Calculated properties

With DFT (r2SCAN), we obtain for ZnGa$_{2}$Se$_{2}$S$_{2}$ (C2, No. 5) (remark: signs depend on the cell's orientation) a piezoelectric modulus e$_{34}$ of -0.04 C m⁻² and a piezoelectric modulus e$_{36}$ of -0.02 C m⁻².

Calculations on wurtz-kesterite Li$_{2}$ZnSnS$_{4}$ with DFT (r2SCAN) (remark: signs depend on the cell's orientation) yield a piezoelectric modulus e$_{31}$ of -0.02 C m⁻², a piezoelectric modulus e$_{32}$ of 0.02 C m⁻², a piezoelectric modulus e$_{33}$ of 0.00 C m⁻² and a piezoelectric modulus e$_{35}$ of 0.12 C m⁻².

With r²SCAN+U and HSE06, we obtain for AgMnV2O7 (C2) (remark: signs depend on the cell's orientation) a piezoelectric modulus e$_{14}$ of -0.21 C m⁻², a piezoelectric modulus e$_{16}$ of -0.41 C m⁻², a piezoelectric modulus e$_{21}$ of 0.26 C m⁻², a piezoelectric modulus e$_{22}$ of 0.70 C m⁻², a piezoelectric modulus e$_{23}$ of -0.01 C m⁻² and a piezoelectric modulus e$_{25}$ of -0.18 C m⁻².

Calculations on Zr$_{2}$TiSnO$_{8}$ (P2, No. 3) with DFT (r2SCAN) (remark: signs depend on the cell's orientation) yield a piezoelectric modulus e$_{14}$ of 0.84 C m⁻², a piezoelectric modulus e$_{16}$ of -1.09 C m⁻², a piezoelectric modulus e$_{21}$ of -0.42 C m⁻², a piezoelectric modulus e$_{22}$ of -0.73 C m⁻², a piezoelectric modulus e$_{23}$ of -0.46 C m⁻² and a piezoelectric modulus e$_{25}$ of 0.51 C m⁻².

Calculations on BaGa$_{2}$SiSe$_{6}$ (P1, No. 1) with r²SCAN+rVV10 and r²SCAN (remark: signs depend on the cell's orientation) yield a piezoelectric modulus e$_{11}$ of 0.04 C m⁻², a piezoelectric modulus e$_{12}$ of 0.02 C m⁻², a piezoelectric modulus e$_{13}$ of 0.01 C m⁻², a piezoelectric modulus e$_{14}$ of -0.10 C m⁻², a piezoelectric modulus e$_{15}$ of -0.24 C m⁻² and a piezoelectric modulus e$_{16}$ of -0.03 C m⁻².

With r²SCAN+U and HSE06, we obtain for CuNi$_{2}$TeO$_{6}$ (P1, No. 1) (remark: signs depend on the cell's orientation) a piezoelectric modulus e$_{21}$ of 0.03 C m⁻², a piezoelectric modulus e$_{22}$ of -0.17 C m⁻², a piezoelectric modulus e$_{23}$ of -0.15 C m⁻², a piezoelectric modulus e$_{24}$ of 0.02 C m⁻², a piezoelectric modulus e$_{25}$ of -0.08 C m⁻² and a piezoelectric modulus e$_{26}$ of -0.02 C m⁻².

With r²SCAN and HSE06, we obtain for Gd$_{3}$Y$_{13}$O$_{24}$ (P1, No. 1) (remark: signs depend on the cell's orientation) a piezoelectric modulus e$_{11}$ of 0.01 C m⁻², a piezoelectric modulus e$_{12}$ of 0.01 C m⁻², a piezoelectric modulus e$_{13}$ of 0.00 C m⁻², a piezoelectric modulus e$_{14}$ of 0.00 C m⁻², a piezoelectric modulus e$_{15}$ of -0.01 C m⁻² and a piezoelectric modulus e$_{16}$ of 0.00 C m⁻².

With DFT (r2SCAN), we obtain for LaAgNb$_{2}$O$_{7}$ (I$\bar{4}$m2, No. 119) (remark: signs depend on the cell's orientation) a piezoelectric modulus e$_{15}$ of 0.62 C m⁻² and a piezoelectric modulus e$_{31}$ of 0.20 C m⁻².

With r²SCAN+rVV10 and HSE06, we obtain for CsGdSiS4 (P212121) (remark: signs depend on the cell's orientation) a piezoelectric modulus e$_{14}$ of 0.00 C m⁻², a piezoelectric modulus e$_{25}$ of 0.02 C m⁻² and a piezoelectric modulus e$_{36}$ of -0.04 C m⁻².

With r²SCAN+rVV10 and r²SCAN, we obtain for CuGaI$_{4}$ (I$\bar{4}$, No. 82) (remark: signs depend on the cell's orientation) a piezoelectric modulus e$_{14}$ of -0.01 C m⁻², a piezoelectric modulus e$_{15}$ of 0.03 C m⁻², a piezoelectric modulus e$_{31}$ of 0.01 C m⁻² and a piezoelectric modulus e$_{36}$ of -0.07 C m⁻².

Calculations on YAl$_{3}$N$_{4}$ (Cm, No. 8) with DFT (r2SCAN) (remark: signs depend on the cell's orientation) yield a piezoelectric modulus e$_{11}$ of -0.63 C m⁻², a piezoelectric modulus e$_{12}$ of 0.30 C m⁻², a piezoelectric modulus e$_{13}$ of 0.15 C m⁻², a piezoelectric modulus e$_{15}$ of -1.02 C m⁻², a piezoelectric modulus e$_{24}$ of 0.67 C m⁻² and a piezoelectric modulus e$_{26}$ of 0.15 C m⁻².

Calculations on ordered CdTe$_{0.8}$Se$_{0.2}$ (P3m1, No. 156) with r²SCAN+rVV10 and r²SCAN (remark: signs depend on the cell's orientation) yield a piezoelectric modulus e$_{15}$ of 0.09 C m⁻², a piezoelectric modulus e$_{22}$ of -0.04 C m⁻², a piezoelectric modulus e$_{31}$ of 0.10 C m⁻² and a piezoelectric modulus e$_{33}$ of -0.18 C m⁻².

With DFT (r2SCAN), we obtain for CdAl$_{4}$P$_{4}$Se (R3m, No. 160) (remark: signs depend on the cell's orientation) a piezoelectric modulus e$_{15}$ of -0.02 C m⁻², a piezoelectric modulus e$_{22}$ of -0.04 C m⁻², a piezoelectric modulus e$_{31}$ of -0.03 C m⁻² and a piezoelectric modulus e$_{33}$ of 0.13 C m⁻².

With DFT (r2SCAN), we obtain for Na$_{4}$MgGe$_{2}$Se$_{6}$ (C2, No. 5) (remark: signs depend on the cell's orientation) a piezoelectric modulus e$_{14}$ of -0.03 C m⁻², a piezoelectric modulus e$_{16}$ of -0.07 C m⁻², a piezoelectric modulus e$_{21}$ of 0.01 C m⁻², a piezoelectric modulus e$_{22}$ of -0.04 C m⁻², a piezoelectric modulus e$_{23}$ of 0.04 C m⁻² and a piezoelectric modulus e$_{25}$ of 0.03 C m⁻².

With DFT (r2SCAN), we obtain for NaZn(CO$_{3}$)(OH) (Pc, No. 7) (remark: signs depend on the cell's orientation) a piezoelectric modulus e$_{11}$ of 0.09 C m⁻², a piezoelectric modulus e$_{12}$ of 0.26 C m⁻², a piezoelectric modulus e$_{13}$ of -0.39 C m⁻², a piezoelectric modulus e$_{15}$ of 0.13 C m⁻², a piezoelectric modulus e$_{24}$ of -0.17 C m⁻² and a piezoelectric modulus e$_{26}$ of 0.19 C m⁻².

With r²SCAN+U and HSE06, we obtain for BaCoTeO$_{6}$ (C2, No. 5) (remark: signs depend on the cell's orientation) a piezoelectric modulus e$_{34}$ of 0.02 C m⁻² and a piezoelectric modulus e$_{36}$ of 0.02 C m⁻².

With DFT (r2SCAN), we obtain for Li$_{2}$AgSb (F$\bar{4}$3m, No. 216) (remark: signs depend on the cell's orientation) a piezoelectric modulus e$_{14}$ of 0.04 C m⁻².

Calculations on double half-Heusler Ti$_{2}$Ni$_{2}$InSb with DFT (r2SCAN) (remark: signs depend on the cell's orientation) yield a piezoelectric modulus e$_{14}$ of 0.76 C m⁻² and a piezoelectric modulus e$_{36}$ of 0.73 C m⁻².

With DFT (r2SCAN), we obtain for Ba$_{3}$Pb$_{2}$(BO$_{3}$)$_{3}$Cl (C222$_{1}$, No. 20) (remark: signs depend on the cell's orientation) a piezoelectric modulus e$_{14}$ of 0.16 C m⁻², a piezoelectric modulus e$_{25}$ of 0.13 C m⁻² and a piezoelectric modulus e$_{36}$ of -0.12 C m⁻².

With r²SCAN+U and PBEsol+U, we obtain for orthorhombic Ca$_{3}$Mn$_{2}$O$_{7}$ (Cmc2$_{1}$, No. 36) (remark: signs depend on the cell's orientation) a piezoelectric modulus e$_{15}$ of -0.01 C m⁻², a piezoelectric modulus e$_{24}$ of -0.21 C m⁻², a piezoelectric modulus e$_{31}$ of 0.00 C m⁻², a piezoelectric modulus e$_{32}$ of 0.10 C m⁻² and a piezoelectric modulus e$_{33}$ of -0.54 C m⁻².

Calculations on Lu$_{3}$Y$_{13}$O$_{24}$ (C2, No. 5) with DFT (r2SCAN) (remark: signs depend on the cell's orientation) yield a piezoelectric modulus e$_{14}$ of 0.01 C m⁻², a piezoelectric modulus e$_{16}$ of -0.01 C m⁻², a piezoelectric modulus e$_{21}$ of 0.01 C m⁻², a piezoelectric modulus e$_{22}$ of 0.01 C m⁻², a piezoelectric modulus e$_{23}$ of 0.03 C m⁻² and a piezoelectric modulus e$_{25}$ of 0.00 C m⁻².

Calculations on RbZnBe$_{3}$F$_{9}$ (P$\bar{6}$c2, No. 188) with DFT (r2SCAN) (remark: signs depend on the cell's orientation) yield a piezoelectric modulus e$_{22}$ of 0.08 C m⁻².

With r²SCAN+rVV10 and r²SCAN, we obtain for Ag$_{2}$In$_{2}$Se$_{3}$S (C2, No. 5) (remark: signs depend on the cell's orientation) a piezoelectric modulus e$_{34}$ of 0.15 C m⁻² and a piezoelectric modulus e$_{36}$ of 0.17 C m⁻².

Calculations on BiScCr2O6 (R3) with r²SCAN+U and HSE06 (remark: signs depend on the cell's orientation) yield a piezoelectric modulus e$_{11}$ of 0.11 C m⁻², a piezoelectric modulus e$_{14}$ of -0.16 C m⁻², a piezoelectric modulus e$_{15}$ of 0.03 C m⁻², a piezoelectric modulus e$_{22}$ of 0.17 C m⁻², a piezoelectric modulus e$_{31}$ of -0.79 C m⁻² and a piezoelectric modulus e$_{33}$ of -2.04 C m⁻².

With DFT (r2SCAN), we obtain for Cu$_{2}$B$_{2}$SeS$_{3}$ (C2, No. 5) (remark: signs depend on the cell's orientation) a piezoelectric modulus e$_{14}$ of 0.18 C m⁻², a piezoelectric modulus e$_{16}$ of -0.07 C m⁻², a piezoelectric modulus e$_{21}$ of -0.03 C m⁻², a piezoelectric modulus e$_{22}$ of -0.02 C m⁻², a piezoelectric modulus e$_{23}$ of -0.04 C m⁻² and a piezoelectric modulus e$_{25}$ of 0.06 C m⁻².

Calculations on AgBi2SbS6 (R3) with r²SCAN+rVV10 and r²SCAN (remark: signs depend on the cell's orientation) yield a piezoelectric modulus e$_{11}$ of -0.62 C m⁻², a piezoelectric modulus e$_{14}$ of -0.34 C m⁻², a piezoelectric modulus e$_{15}$ of 0.58 C m⁻², a piezoelectric modulus e$_{22}$ of 0.46 C m⁻², a piezoelectric modulus e$_{31}$ of 1.04 C m⁻² and a piezoelectric modulus e$_{33}$ of 0.72 C m⁻².

Calculations on W3MoSe2S6 (P3m1) with r²SCAN+rVV10 and r²SCAN (remark: signs depend on the cell's orientation) yield a piezoelectric modulus e$_{15}$ of 0.00 C m⁻², a piezoelectric modulus e$_{22}$ of 0.04 C m⁻², a piezoelectric modulus e$_{31}$ of 0.00 C m⁻² and a piezoelectric modulus e$_{33}$ of 0.00 C m⁻².

With DFT (r2SCAN), we obtain for ordered Cd$_{0.5}$Zn$_{0.5}$S (P$\bar{4}$m2, No. 115) (remark: signs depend on the cell's orientation) a piezoelectric modulus e$_{15}$ of -0.26 C m⁻² and a piezoelectric modulus e$_{31}$ of -0.19 C m⁻².

With DFT (r2SCAN), we obtain for AgBS$_{2}$ (R3c, No. 161) (remark: signs depend on the cell's orientation) a piezoelectric modulus e$_{15}$ of 0.01 C m⁻², a piezoelectric modulus e$_{22}$ of 0.11 C m⁻², a piezoelectric modulus e$_{31}$ of -0.03 C m⁻² and a piezoelectric modulus e$_{33}$ of 0.12 C m⁻².

Calculations on ordered BaSe$_{1.5}$S$_{0.5}$ (P1, No. 1) with r²SCAN+rVV10 and r²SCAN (remark: signs depend on the cell's orientation) yield a piezoelectric modulus e$_{31}$ of -0.03 C m⁻², a piezoelectric modulus e$_{32}$ of 0.08 C m⁻², a piezoelectric modulus e$_{33}$ of 0.01 C m⁻², a piezoelectric modulus e$_{34}$ of 0.02 C m⁻², a piezoelectric modulus e$_{35}$ of -0.01 C m⁻² and a piezoelectric modulus e$_{36}$ of 0.01 C m⁻².

With r²SCAN and HSE06, we obtain for BaRuTeO$_{6}$ (P312, No. 149) (remark: signs depend on the cell's orientation) a piezoelectric modulus e$_{14}$ of -0.04 C m⁻² and a piezoelectric modulus e$_{22}$ of -0.17 C m⁻².

Calculations on Sr$_{2}$Cu$_{2}$SeSF$_{2}$ (P4mm, No. 99) with DFT (r2SCAN) (remark: signs depend on the cell's orientation) yield a piezoelectric modulus e$_{15}$ of 0.13 C m⁻², a piezoelectric modulus e$_{31}$ of 0.12 C m⁻² and a piezoelectric modulus e$_{33}$ of 0.08 C m⁻².